Compound & Symmetry & Method & Remark & Total spin moment [μB/formula unit] \\
\hline
IrZrSi & #62 & r2SCAN & - & 0.00 \\
Fe$_{2}$PI & #166 & PBE & another spin order may be lower & 2.03 \\
Mn2Co3Pt4Ni3 & P2/m & PBEsol & another spin order may be lower & 14.98 \\
CsTbS2 & P63/mmc & HISS & other calculations of this phase find no net moment & 6.0 \\
AlCu & #194 & r2SCAN & - & 0.00 \\
Hf2TiIr3Zn3 & Cmcm & r2SCAN & - & 0.00 \\
BaMn4F12 & P4/mmm & r2SCAN & - & 18.00 \\
Pt$_{6}$CoFe & #139 & PBEsol & another spin order may be lower & 6.19 \\